Calculated properties

VPdPt (Cmcm); DFT (r2SCAN); energy above hull 17 meV/atom; cohesive energy 5.30 eV/atom; states at Fermi level 0.52 per eV per atom; unenhanced Sommerfeld coefficient 3.66 mJ/(mol K²); density 13.43 g/cm³; formation energy with spin-orbit coupling -0.473 eV/atom
Ca$_{5}$NbN$_{5}$ (Pbcm); r2SCAN, harmonic, at constant volume; harmonic heat capacity at 298 K by r2SCAN 222 J/(mol K)
SrCo$_{2}$SbF$_{8}$ (P$\bar{1}$); r2SCAN+U; energy above hull 281 meV/atom; states at Fermi level 0.55 per eV per atom; unenhanced Sommerfeld coefficient 15.5 mJ/(mol K²); density 4.80 g/cm³; formation energy with spin-orbit coupling -2.527 eV/atom
TaVB$_{3}$ (Cmcm); r2SCAN, harmonic, at constant volume; harmonic heat capacity at 298 K by r2SCAN 81.5 J/(mol K)
Co2ZnAl3 (P4/mmm); PBEsol+DMFT; electronic heat capacity coefficient γ 14.484 mJ/(mol K²)
UOs$_{3}$ (Pm$\bar{3}$m); DFT (r2SCAN); energy above hull 0.0 meV/atom; cohesive energy 7.63 eV/atom; states at Fermi level 0.68 per eV per atom; unenhanced Sommerfeld coefficient 6.40 mJ/(mol K²); density 20.9 g/cm³; formation energy with spin-orbit coupling -0.236 eV/atom
CaFeSi$_{2}$ (P2$_{1}$/m); DFT (r2SCAN); energy above hull 41 meV/atom; cohesive energy 4.42 eV/atom; states at Fermi level 0.39 per eV per atom; unenhanced Sommerfeld coefficient 3.72 mJ/(mol K²); density 3.68 g/cm³
Sn$_{3}$TeSe$_{2}$ (Immm); r2SCAN+rVV10; energy above hull 46 meV/atom; cohesive energy 3.42 eV/atom; states at Fermi level 0.02 per eV per atom; unenhanced Sommerfeld coefficient 0.30 mJ/(mol K²); density 6.24 g/cm³; formation energy with spin-orbit coupling -0.356 eV/atom
Sr$_{2}$Cu$_{4}$Zn$_{5}$ (C2/m); DFT (r2SCAN); energy above hull 92 meV/atom; cohesive energy 2.52 eV/atom; states at Fermi level 0.40 per eV per atom; unenhanced Sommerfeld coefficient 10.3 mJ/(mol K²); density 6.01 g/cm³
Pb2CrF7 (P21/c); r2SCAN+U; vibrational entropy (50 K) 44 J/(mol K); vibrational entropy (100 K) 110 J/(mol K); vibrational entropy (200 K) 222 J/(mol K); vibrational entropy (298 K) 304 J/(mol K); vibrational entropy (600 K) 465 J/(mol K); vibrational entropy (1000 K) 590 J/(mol K)
KNiF5 (Pna21); r2SCAN, harmonic, at constant volume; harmonic heat capacity at 298 K by r2SCAN 140.7 J/(mol K)
IrCo$_{2}$Ni$_{2}$Al$_{5}$ (P4mm), (110) slab, slab thickness = 6.1 Å; PBEsol+DMFT; electronic heat capacity coefficient γ 23.86 mJ/(mol K²)
PdAgC2 (P63/mmc); PBEsol+DMFT; electronic heat capacity coefficient γ 4.880 mJ/(mol K²)
ScTi5Pd6 (Immm); DFT (r2SCAN); energy above hull 46 meV/atom; cohesive energy 4.91 eV/atom; states at Fermi level 0.85 per eV per atom; unenhanced Sommerfeld coefficient 24.1 mJ/(mol K²); density 8.05 g/cm³
Ta$_{3}$AlB$_{8}$ (P6/mmm); PET-OMAD-S (machine-learned potential); lowest optical phonon at the zone centre (negative if imaginary) 72.86 cm⁻¹; mean linear thermal expansion coefficient at 300 K 7.869 10⁻⁶/K; mean Grüneisen parameter at 300 K 1.812; heat capacity at constant pressure at 300 K 199.1 J/(mol K); entropy at 298.15 K 192.2 J/(mol K)
Sn$_{4}$P$_{3}$ (R$\bar{3}$m); DFT (r2SCAN); electrons part of heat capacity 1.4 J/(mol K)
Ti$_{6}$NbAl$_{5}$ (Cmmm); DFT (r2SCAN); energy above hull 42 meV/atom; cohesive energy 4.74 eV/atom; states at Fermi level 0.78 per eV per atom; unenhanced Sommerfeld coefficient 22.0 mJ/(mol K²); density 4.37 g/cm³
Fe$_{2}$PtCu (I4/mmm); DFT (r2SCAN); energy above hull 57 meV/atom; cohesive energy 4.86 eV/atom; states at Fermi level 0.57 per eV per atom; unenhanced Sommerfeld coefficient 5.40 mJ/(mol K²); density 11.92 g/cm³; formation energy with spin-orbit coupling -0.130 eV/atom
Ti$_{4}$N (Pm$\bar{3}$m); DFT (r2SCAN); lowest optical phonon at the zone centre (negative if imaginary) 182.1 cm⁻¹; mean linear thermal expansion coefficient at 300 K 5.711 10⁻⁶/K; mean Grüneisen parameter at 300 K 1.144; heat capacity at constant pressure at 300 K 108.90 J/(mol K); entropy at 298.15 K 116.60 J/(mol K)
FePd$_{6}$Au (P4/mmm); DFT (r2SCAN); energy above hull 4 meV/atom; cohesive energy 4.21 eV/atom; states at Fermi level 0.77 per eV per atom; unenhanced Sommerfeld coefficient 14.48 mJ/(mol K²); density 12.36 g/cm³; formation energy with spin-orbit coupling -0.126 eV/atom
CaPdZn$_{4}$ (F$\bar{4}$3m); DFT (r2SCAN); energy above hull 25 meV/atom; cohesive energy 2.42 eV/atom; states at Fermi level 0.05 per eV per atom; unenhanced Sommerfeld coefficient 0.78 mJ/(mol K²); density 7.13 g/cm³
CrP$_{2}$O$_{8}$ (C2/c); DFT (r2SCAN); vibrational entropy (50 K) 9 J/(mol K); vibrational entropy (100 K) 34 J/(mol K); vibrational entropy (200 K) 99 J/(mol K); vibrational entropy (298 K) 158 J/(mol K); vibrational entropy (600 K) 302 J/(mol K); vibrational entropy (1000 K) 430 J/(mol K)
NiAu5Pd2 (C222); PBEsol+DMFT; electronic heat capacity coefficient γ 12.280 mJ/(mol K²)
Mg$_{3}$PdPt$_{2}$ (P4/mmm); DFT (r2SCAN); energy above hull 6 meV/atom; cohesive energy 4.28 eV/atom; states at Fermi level 0.20 per eV per atom; unenhanced Sommerfeld coefficient 2.88 mJ/(mol K²); density 10.16 g/cm³; formation energy with spin-orbit coupling -0.823 eV/atom
ScAg$_{2}$Sn (P4/mmm); DFT (r2SCAN); energy above hull 98 meV/atom; cohesive energy 3.53 eV/atom; states at Fermi level 0.49 per eV per atom; unenhanced Sommerfeld coefficient 4.60 mJ/(mol K²); density 7.92 g/cm³; formation energy with spin-orbit coupling -0.277 eV/atom
Sc3TiSn2C2 (P3m1); DFT (r2SCAN); energy above hull 36 meV/atom; cohesive energy 5.59 eV/atom; states at Fermi level 0.40 per eV per atom; unenhanced Sommerfeld coefficient 7.44 mJ/(mol K²); density 5.34 g/cm³; formation energy with spin-orbit coupling -0.780 eV/atom
Al$_{4}$N$_{3}$P (Cm); DFT-PBEsol; lowest optical phonon at the zone centre (negative if imaginary) 140.7 cm⁻¹; mean linear thermal expansion coefficient at 300 K 3.813 10⁻⁶/K; mean Grüneisen parameter at 300 K 0.748; heat capacity at constant pressure at 300 K 140.00 J/(mol K); entropy at 298.15 K 112.32 J/(mol K)
USi$_{3}$ (Pm$\bar{3}$m); DFT (r2SCAN); vibrational entropy (50 K) 7.6 J/(mol K); vibrational entropy (100 K) 30.4 J/(mol K); vibrational entropy (200 K) 76.0 J/(mol K); vibrational entropy (298 K) 110.0 J/(mol K); vibrational entropy (600 K) 176.0 J/(mol K); vibrational entropy (1000 K) 226.0 J/(mol K) [experiment: standard entropy 25.4 cal/(mol K) (298 K)]
TiIrRuGe (I-4m2); PBEsol+DMFT; electronic heat capacity coefficient γ 3.096 mJ/(mol K²)
La$_{5}$Y$_{7}$ (C2/m); DFT (r2SCAN); energy above hull 13 meV/atom; cohesive energy 4.03 eV/atom; states at Fermi level 1.08 per eV per atom; unenhanced Sommerfeld coefficient 30.5 mJ/(mol K²); density 5.15 g/cm³
Sr$_{3}$Ca$_{4}$Zn (P4/mmm); DFT (r2SCAN); energy above hull 41 meV/atom; cohesive energy 1.93 eV/atom; states at Fermi level 0.75 per eV per atom; unenhanced Sommerfeld coefficient 14.24 mJ/(mol K²); density 2.38 g/cm³
cubic SrNbO$_{3}$, at 10 gigapascals; PBEsol+DMFT; electronic heat capacity coefficient γ 3.725 mJ/(mol K²)